{"compound": "rhombohedral CaRb₆Br₈", "space_group": "R-3, rhombohedral", "method": "r2SCAN+rVV10", "volume of the conventional unit cell (hexagonal axes) [Å³]": 1679, "number of formula units Z": 3}
{"compound": "HfTiCu", "space_group": "I4mm", "method": "PBEsol", "volume of the conventional unit cell (6 atoms) [Å³]": 98.63, "volume per atom [Å³]": 16.44}
{"compound": "PdCoNiRhO6", "space_group": "R3", "method": "r2SCAN", "volume of the conventional unit cell (hexagonal axes) [Å³]": 296.5, "number of atoms in the cell": 30, "volume per atom [Å³]": 9.882}
{"compound": "orthorhombic PdCs₂Se₂", "space_group": "Immm, orthorhombic", "method": "SevenNet-l3i5+D3(BJ) (machine-learned potential)", "volume of the conventional unit cell [Å³]": 321.6, "number of atoms in the cell": 10, "volume per atom [Å³]": 32.16}